Simulation summary

crystal, symmetry, case, theory, γel [mJ/(mol K²)]
ScHfIrCo, "F-43m, cubic", (110) in-plane biaxial strain of +2%, PBEsol+DMFT, 15.012
W2MoSiC4, "P3m1, trigonal", "P3m1 ordering, 20% unlike pairs", PBEsol+DMFT, 8.752
Y2TiMoCSi2, "Cm, monoclinic", "Cm ordering, 33% unlike pairs", PBEsol+DMFT, 18.564
Zr2V2SiGe, "I4mm, tetragonal", -, PBEsol+DMFT, 9.666
(100) Ti2Pt3Zn surface, "C2/m, monoclinic", 4.1 Å slab, PBEsol+DMFT, 15.798
LaPdNiP2, "I-4m2, tetragonal", -, PBEsol+DMFT, 4.650
Ni7Si, "Fm-3m, cubic", -, PBEsol+DMFT, 67.928
RhIn2, "P4/mmm, tetragonal", -, PBEsol+DMFT, 3.534
FeGaIn, "Pmmm, orthorhombic", -, PBEsol+DMFT, 8.304
BaNiSn2, "R-3m, rhombohedral", -, PBEsol+DMFT, 4.440
NiPdZn10, "Imm2, orthorhombic", "ε_[010] = +0.75%, uniaxial", PBEsol+DMFT, 8.60
Ba2RuZnN, "P4/mmm, tetragonal", -, PBEsol+DMFT, 6.710
ScZrRu2, "Fm-3m, cubic", -, PBEsol+DMFT, 3.796
Hf4Mo, R-3m, -, PBEsol+DMFT, 9.405
FeCoN2, "P-4m2, tetragonal", -, PBEsol+DMFT, 10.736
ordered Ta0.5Nb0.5W3, "Cmmm, orthorhombic", -, PBEsol+DMFT, 3.632
Ru4FeAl3, "P4/mmm, tetragonal", "ε_[001] = -0.75%, uniaxial", PBEsol+DMFT, 23.440
RuCo2Al, -, "thin film exposing the (110) face, ca. 8 Å thick", PBEsol+DMFT, 83.76
Sc2Cr2CSi2, C2/m, -, PBEsol+DMFT, 8.162
1T-palladium diselenide (PdSe2), -, -, PBEsol+DMFT, 3.093
NbVTe4, P-3m1, 4 + 4 superlattice, PBEsol+DMFT, 22.086
Rb2NiBr5, "I4mm, tetragonal", -, PBEsol+DMFT, 32.112
Ti2NbCo6Ga3, "Immm, orthorhombic", -, PBEsol+DMFT, 78.28
MgLaCo2P2, P-3m1, -, PBEsol+DMFT, 10.206